Simulation summary

1. LiIn2AlCl6 (Fm-3m): SevenNet-0 (machine-learned potential) lowest optical phonon at the zone centre (negative if imaginary) -52.69 cm⁻¹
2. Ta3Pt5 (P4/mmm): r2SCAN meta-GGA nearest neighbours (Ta–Pt) 2.70 Å, nearest neighbours (Pt–Pt) 2.75 Å